First-principles data

formula  space group  functional  result
Rh<sub>4</sub>TiAg<sub>3</sub>  P4/mmm  BEEF-vdW  cell volume V 127.2 Å³; number of atoms in the cell 8; volume per atom 15.90 Å³
La2BiAlO6  P4/mmm  PET-OMat-S (machine-learned potential)  cell volume V 144.9 Å³; number of formula units Z 1; volume per atom 14.49 Å³
RuVNbC  P-3m1  MACE-MPA-0 (machine-learned potential)  unit cell volume (8 atoms) 103.0 Å³; volume per atom 12.87 Å³
BaLuO2Cl  Cmcm  r2SCAN  volume of the conventional unit cell (20 atoms) 395.2 Å³
tetragonal Ca3AsIBr2  P4/mmm  MS2  cell volume 220.7 Å³; number of formula units Z 1
Ga<sub>2</sub>Ti<sub>6</sub>N  Fm-3m  MACE-MPA-0 (machine-learned potential)  cell volume V 540.1 Å³; number of atoms in the cell 36
SnWS3Se  Ima2  SevenNet-0 (machine-learned potential)  cell volume (24 atoms) 565.3 Å³
ZnHg<sub>3</sub>SeTe<sub>3</sub>  Cm  HISS  volume of the unit cell 503.5 Å³; number of formula units Z 2; volume per atom 31.47 Å³
CuNi<sub>4</sub>La  P-6m2  r2SCAN  volume of the conventional unit cell (6 atoms) 85.26 Å³; volume per atom 14.21 Å³
Ni<sub>3</sub>FeSi<sub>8</sub>  Pm-3m  r2SCAN  cell volume (12 atoms) 153.1 Å³
B2 AgLi  -  MACE-MPA-0 (machine-learned potential)  unit cell volume 32.18 Å³; number of atoms in the cell 2; volume per atom 16.09 Å³
C40 tantalum disilicide  P6<sub>4</sub>22  optB86b-vdW  unit cell volume (9 atoms) 131.1 Å³
BiLa<sub>2</sub>Te  Pmmn  r2SCAN+SOC  cell volume V (Z = 2) 284.3 Å³
LaLuAl2O6  P4/mmm  r2SCAN+rVV10  cell volume 102.4 Å³; number of formula units Z 1
Zn<sub>2</sub>Au<sub>2</sub>YSr  P-3m1  PBEsol  volume of the unit cell (Z = 1) 133.1 Å³
Sn<sub>2</sub>Rh<sub>2</sub>Ni  P-6m2  r2SCAN  volume of the unit cell (5 atoms) 83.55 Å³; volume per atom 16.71 Å³